Calculated properties

Crystal	Symmetry	Case	Theory	Remark	Result	experiment
C6H4Ag2N8	#33	small electron polaron	r²SCAN+rVV10	the carrier may be free	trapping energy 0.22 eV; level below conduction band 0.56 eV; distortion energy 0.34 eV	-
antifluorite K2S	-	-	DFT (LDA)	-	formation energy -1.1 eV/atom	formation enthalpy -376 kJ/mol (298 K)
TaNb2SiC4	#156	nitrogen atom occupying a carbon lattice site (next to 3 Nb and 1 Si), 1 in every 16 substituted	r²SCAN-L	-	substitution energy -1.7 eV	-
(110) BeZnGe2As4 surface	#82	outermost layer BeGeAs2, subsurface As, from the bulk band edges	DFT-HSE06	-	surface ionization energy 5.4 eV	-
anti-Ruddlesden–Popper Ba4As2O	I4/mmm	-	r²SCAN+rVV10	-	bulk over shear modulus 1.80; longitudinal sound speed 3.84 km/s; transverse sound speed 2.17 km/s; mean sound speed 2.41 km/s; Debye temperature 225 K; minimum lattice thermal conductivity 0.45 W/(m K)	-
ScZr2InB	P4/mmm	-	DFT-r2SCAN	-	volume 20 Å³/atom	-
P3N5	#14	-	DFT-PBEsol	-	density 2.97 g/cm³; energy above competing phases 26 meV/atom	P3N5 (γ, Imm2): density 3.65 g/cm³
MoSeTe	P-3m1	-	rVV10	-	lowest optical phonon at the zone centre (negative if imaginary) 19.20 cm⁻¹	-
MgScO(BO3)	#26	-	DFT-r2SCAN	-	mean Bader charge (Mg) 1.77 e; mean Bader charge (Sc) 2.11 e; mean Bader charge (B) 2.41 e; mean Bader charge (O) -1.57 e	-
Sr5Sn4	#12	-	DFT-r2SCAN	-	permittivity at 633 nm (ε1) 7.7; permittivity at 633 nm (ε2) 17	-
CuPtAsS2	#36	-	DFT-r2SCAN	-	permittivity at 633 nm (ε1) 9.1; permittivity at 633 nm (ε2) 15	-
glassy Pb0.38Nb0.32Bi0.3O1.63	-	-	r²SCAN+rVV10	a learned potential made the glass; this method failed its lab check; its conductivities tend to be low	Allen-Feldman thermal conductivity at 300 K 0.436 W/(m K); thermal diffusivity at 300 K 0.230 mm²/s	-
Fe3Pt2Ni	C2/m	-	EAM (force field)	without LO-TO splitting	highest zone-center phonon 261 cm-1	-
Ba3Te2	#166	-	r²SCAN+rVV10	-	states at Fermi level with spin-orbit coupling 0.34 per eV per atom	-
CuZn2AlTe4	#121	indium atom occupying a zinc lattice site, in the growth regime where the defect forms most readily	r²SCAN+rVV10 with HSE06 band edges	-	formation energy with Fermi level at valence band top (charge +1) -0.34 eV; formation energy with Fermi level at valence band top (charge -1) 2.94 eV	-
Ba2InSn6	#164	-	DFT-r2SCAN	-	interband ε2 (3 eV) 17; interband ε2 (5 eV) 4.2	-